r2SCAN+rVV10 run on Lu2ZrSb2 (P4/nmm) finished: crystal density = 8.88 g cm⁻³, energy relative to competing phases = 5 meV per atom, cohesive energy = 5.15 eV per atom, D(EF) = 0.48 per eV per atom
r2SCAN, from the Fermi surface run on Nb2CoGa8 (P4/mmm, tetragonal) finished: mean plasma energy ħω_p = 4.83 eV
PBE run on Ta2W8Al5 (Cmmm, orthorhombic) finished: magnetic moment = 0.0 Bohr magnetons per atom
r2SCANh run on Li2MgS2 (P3m1, trigonal) finished: theoretical Eg^dir = 4.45 eV, crystal density = 1.92 g cm⁻³
r2SCAN run on LuMg2Ni (Cmcm, orthorhombic) finished: average 700–1350 nm optical absorption per particle volume for a small spherical nanoparticle in water = 3.6 μm² per μm³, average 400–700 nm optical absorption per particle volume for a small spherical nanoparticle in water = 16.5 μm² per μm³
PBEsol run on RhIrO4 (P21/c) finished: V/N = 10 Å³/atom
PBEsol run on Ca2PCl (R-3m) finished: c13 = 21.89 GPa, c33 = 56.14 GPa, c44 = 21.33 GPa, Poisson's ratio (Voigt–Reuss–Hill average) = 0.246, polycrystalline longitudinal sound velocity = 5.345 km/s, transverse acoustic velocity vT in polycrystalline form = 3.100 km/s
r2SCAN+rVV10 run on Li2MnI4 (I-42m) finished: crystal density = 3.91 g cm⁻³, energy relative to competing phases = 29 meV per atom, cohesive energy = 2.89 eV per atom
r2SCAN run on sodium carbonate (Cc, monoclinic) finished: low-frequency dielectric constant = 6; vs lab value: Na2CO3 (C2/m): static permittivity = 8.75 (291 K, at 200 kHz)
r2SCAN+rVV10 run on TlYAgTe4 (P4/nmm, tetragonal) finished: crystal density = 7.38 g cm⁻³, energy relative to competing phases = 0 meV per atom, cohesive energy = 3.57 eV per atom, D(EF) = 0.26 per eV per atom
r2SCAN run on WNiIr (Imm2, orthorhombic) finished: magnetic moment = 0.0 Bohr magnetons per atom
r2SCAN+rVV10 run on ordered Rb0.2K0.8Cl (Cmmm, orthorhombic) finished: crystal density = 1.99 g cm⁻³, energy relative to competing phases = 44 meV per atom, cohesive energy = 3.35 eV per atom
PET-OMAD-S (machine-learned potential) run on zinc-blende aluminum phosphide, +1.6% biaxial strain in the (110) plane finished: frequency of the lowest Γ-point optical mode (negative values denote imaginary frequencies) = 416.1 cm^-1, directionally averaged lattice thermal conductivity κL at 300 K = 81.51 W m⁻¹ K⁻¹, mean κ_lat of the monoisotopic crystal at T = 300 K = 81.51 W m⁻¹ K⁻¹; vs lab value: unstrained AlP (F-43m): thermal conductivity = 0.9 W/(cm K), or 90 W/(m K) (300 K)
PBEsol run on ZrNiGe (F-43m, cubic), on the lattice of TiNiGe finished: theoretical band gap = 0.8 eV
r2SCAN+D4 run on LaTeI (Pnma) (remark: the crystal is unstable) finished: energy change ΔE on giving off solid I = 1.60 eV per atom
r2SCAN+rVV10 run on LuAlO3 (Pnma) finished: magnetic moment = 0.0 Bohr magnetons per atom